Calculated properties

PBEsol+DMFT run on CrB-type nickel monoboride (NiB) finished: electronic specific heat coefficient C_el/T = 1.444 mJ/(mol K²)
PBEsol+DMFT run on Ti4TaCrC4 in P3m1 finished: electronic specific heat coefficient C_el/T = 16.85 mJ/(mol K²)
DFT-r2SCAN run on LiPa₉O₂₀ in P-1 finished: E_above_hull = 0.0 meV/atom, energy of cohesion = 7.66 eV per atom, density of states at the Fermi level = 0.37 per eV per atom, band-structure Sommerfeld coefficient γ_band = 26.4 mJ/(mol K²), crystal density = 9.94 g/cc, formation enthalpy with spin-orbit coupling = -3.820 eV per atom
DFT-r2SCAN run on TaNbMo2 in P4/mmm finished: E_above_hull = 2 meV/atom, energy of cohesion = 6.58 eV per atom, density of states at the Fermi level = 0.55 per eV per atom, band-structure Sommerfeld coefficient γ_band = 5.20 mJ/(mol K²), crystal density = 11.61 g/cc, formation enthalpy with spin-orbit coupling = -0.168 eV per atom
DFT-r2SCAN run on HfTaCN in R3m finished: E_above_hull = 65 meV/atom, energy of cohesion = 7.92 eV per atom, density of states at the Fermi level = 0.29 per eV per atom, band-structure Sommerfeld coefficient γ_band = 2.68 mJ/(mol K²), crystal density = 14 g/cc, formation enthalpy with spin-orbit coupling = -1.232 eV per atom
PET-MAD, harmonic, on a structure that the potential relaxed and DFT didn't run on W₃C₂ in Amm2 finished: edge ratio ν_high/ν_low of the lowest-lying vibrational band gap predicted by an ML potential (1 for a gapless spectrum) = 1.89, E_ZP (ML potential) = 62.3 meV/atom, S_vib (298 K, MLIP) = 107.5 J/(mol K)
DFT-r2SCAN run on La₂Cu₂O₅ in Ima2 finished: E_above_hull = 75 meV/atom, energy of cohesion = 5.65 eV per atom, density of states at the Fermi level = 0.06 per eV per atom, band-structure Sommerfeld coefficient γ_band = 1.35 mJ/(mol K²), crystal density = 6.81 g/cc
DFT-r2SCAN run on FeCo₅ in P-62m finished: E_above_hull = 131 meV/atom, energy of cohesion = 4.66 eV per atom, density of states at the Fermi level = 1.13 per eV per atom, band-structure Sommerfeld coefficient γ_band = 15.90 mJ/(mol K²), crystal density = 8.93 g/cc
DFT-r2SCAN run on Y₄AgIn₃ in P4/mmm finished: E_above_hull = 20 meV/atom, energy of cohesion = 3.86 eV per atom, density of states at the Fermi level = 0.60 per eV per atom, band-structure Sommerfeld coefficient γ_band = 11.28 mJ/(mol K²), crystal density = 6.48 g/cc
DFT-r2SCAN run on Sr₃Zn₄ in Immm finished: E_above_hull = 2 meV/atom, energy of cohesion = 1.83 eV per atom, density of states at the Fermi level = 0.90 per eV per atom, band-structure Sommerfeld coefficient γ_band = 14.91 mJ/(mol K²), crystal density = 4.33 g/cc
DFT-r2SCAN run on CaAgZn₄ in F-43m finished: E_above_hull = 69 meV/atom, energy of cohesion = 1.99 eV per atom, density of states at the Fermi level = 0.43 per eV per atom, band-structure Sommerfeld coefficient γ_band = 6.06 mJ/(mol K²), crystal density = 6.67 g/cc
r2SCAN+rVV10 run on KAs₄O₆I in P6/mmm finished: heat capacity at 50 K and constant volume = 76 J/(mol K), heat capacity at 100 K and constant volume = 137 J/(mol K), heat capacity at 200 K and constant volume = 202 J/(mol K), heat capacity at 298 K and constant volume = 239 J/(mol K), heat capacity at 600 K and constant volume = 280 J/(mol K), heat capacity at 1000 K and constant volume = 292 J/(mol K)